ZrCrB2 (Amm2)
functional: r²SCAN
sunlight absorbed by an opaque piece: 43 %
daylight through a 10 nm film: 18 %
width of hyperbolic range: 0.00 eV
mean interband ε2 from 800 to 2500 nm: 47

Sr$_4$Ca$_3$Sn$_3$N$_2$ (Cmmm)
functional: r²SCAN
sunlight absorbed by an opaque piece: 62 %
daylight through a 10 nm film: 35 %
width of hyperbolic range: 0.00 eV
mean interband ε2 from 800 to 2500 nm: 6.4

BaAuSb (P6$_3$/mmc)
functional: r2SCAN+rVV10
sunlight absorbed by an opaque piece: 58 %
daylight through a 10 nm film: 23 %
width of hyperbolic range: 0.00 eV
mean interband ε2 from 800 to 2500 nm: 8.5

Ca$_2$Fe$_2$O$_7$ (Fd$\bar{3}$m)
functional: r2SCAN+U
sunlight absorbed by an opaque piece: 59 %
daylight through a 10 nm film: 38 %
mean interband ε2 from 800 to 2500 nm: 13

BaSr2Al2Sb4 (C2/m)
functional: r2SCAN+rVV10
sunlight absorbed by an opaque piece: 61 %
daylight through a 10 nm film: 37 %
width of hyperbolic range: 0.00 eV
mean interband ε2 from 800 to 2500 nm: 4.3

UBN (Cmcm)
functional: r²SCAN
sunlight absorbed by an opaque piece: 50 %
daylight through a 10 nm film: 27 %
mean interband ε2 from 800 to 2500 nm: 29

SrP$_5$ (Pnma)
functional: r²SCAN
sunlight absorbed by an opaque piece: 63 %
daylight through a 10 nm film: 39 %
width of hyperbolic range: 0.45 eV
mean interband ε2 from 800 to 2500 nm: 7.9